DFT results

[HSE] NpSe₂I₂ in C2/m, no. 12: calculated energy gap = 1.6 eV